First-principles data

Crystal  Space group  Theory  Remark  Result
trigonal titanium disulphide  P-3m1  GFN1-xTB (tight binding)  doubtful: it relaxed to a cell whose proportions differ from the given one's by over 8%  volume of the unit cell (Z = 1) 51.95 Å³
rhombohedral GeC3Si12  R3  PBE  -  volume of the unit cell (hexagonal axes, Z = 3) 715.9 Å³
PbZn3TeSSe2  Cm  PBEsol  -  volume of the unit cell (Z = 2) 400.9 Å³
BN  Fmm2  LDA  -  volume of the unit cell 68.67 Å³; number of atoms in the cell 8
BiInO3  R3c  BEEF-vdW  -  volume of the unit cell (hexagonal axes, Z = 6) 455.2 Å³
monoclinic PtPdS4  P2_1/c  rev-vdW-DF2  -  volume of the unit cell (12 atoms) 234.9 Å³
tetragonal Ca8Zn3CoSi8O28  P-4  r2SCAN+U  -  volume of the unit cell (48 atoms) 610.1 Å³
monoclinic TaMoS2Se2  P2/m  rev-vdW-DF2  -  volume of the unit cell 239.3 Å³; number of atoms in the cell 12
monoclinic NaCu3Ti2O6  C2/m  r2SCAN+U  -  volume of the unit cell (24 atoms) 286.1 Å³; volume per atom 11.92 Å³
orthorhombic cobaltous oxide  Cmc2_1  rigid-ion Morse (force field)  doubtful: it relaxed to a cell whose proportions differ from the given one's by over 8%  volume of the unit cell 95.81 Å³; number of atoms in the cell 8
ScRh2PtB  P4/mmm  PET-OMat-S (machine-learned potential)  -  volume of the unit cell 71.65 Å³; number of atoms in the cell 5
orthorhombic ScHfAu4Si2  Amm2  vdW-DF3-opt2  -  volume of the unit cell 279.2 Å³; number of formula units Z 2
cubic La3Mg3Ir  Fd-3m  r²SCAN  -  volume of the unit cell 3376 Å³; number of formula units Z 16
orthorhombic EuY2Ni  Pnma  PBE+U  -  volume of the unit cell (16 atoms) 452.3 Å³
hexagonal PtAu  P-6m2  r²SCAN  -  volume of the unit cell 32.76 Å³; number of atoms in the cell 2
orthorhombic Er4Ni2C5  Pmm2  PBE  -  volume of the unit cell (Z = 1) 151.7 Å³
ScIr2Ga  Fm-3m  PBEsol  -  volume of the unit cell 236.4 Å³; number of atoms in the cell 16
Ti2Rh5Cu2Al5  P4mm  SevenNet-0 (machine-learned potential)  -  volume of the unit cell (Z = 1) 193.9 Å³; volume per atom 13.85 Å³
AgNiAl  R3m  EAM (force field)  doubtful: it relaxed to a cell whose proportions differ from the given one's by over 8%  volume of the unit cell (hexagonal axes) 135.7 Å³; number of atoms in the cell 9
Ta2Be  I4/mcm  r2SCAN+rVV10  -  volume of the unit cell (Z = 4) 175.7 Å³
hexagonal Mn3Fe3Cd2  P-6m2  PET-OMat-S (machine-learned potential)  -  volume of the unit cell (8 atoms) 118.1 Å³
trigonal Sr2Bi2Se5  P-3m1  vdW-DF-cx  -  volume of the unit cell 262.2 Å³; number of formula units Z 1
Mg2Zn2S3Se  P3m1  r²SCAN  -  volume of the unit cell 175.7 Å³; number of formula units Z 1; volume per atom 21.96 Å³
hexagonal manganese bismuthide  P6_3/mmc  AM05  -  volume of the unit cell 86.92 Å³; number of atoms in the cell 4
orthorhombic sodium technetate(VII)  Cmcm  r²SCAN  -  volume of the unit cell (Z = 4) 387.4 Å³
monoclinic LaY3Hf2Zr2O14  C2/m  SevenNet-0 (machine-learned potential)  -  volume of the unit cell 602.0 Å³; number of formula units Z 2
triclinic Rh6Ni5  P-1  PBEsol  -  volume of the unit cell (Z = 1) 134.2 Å³; volume per atom 12.20 Å³
orthorhombic CuSi4P3  Pmm2  r²SCAN  -  volume of the unit cell 147.4 Å³; number of atoms in the cell 8
orthorhombic ZrTiTa2Mo6  Amm2  EAM (force field)  -  volume of the unit cell 333.7 Å³; number of atoms in the cell 20; volume per atom 16.68 Å³
orthorhombic Ru2RhAl3  Cmmm  r²SCAN  -  volume of the unit cell 158.7 Å³; number of formula units Z 2
tetragonal Rh2NiAl3  P4/mmm  HSE12s  -  volume of the unit cell (6 atoms) 75.25 Å³; volume per atom 12.54 Å³
orthorhombic HfSnGe2O8  Cmmm  LDA  -  volume of the unit cell (Z = 2) 254.9 Å³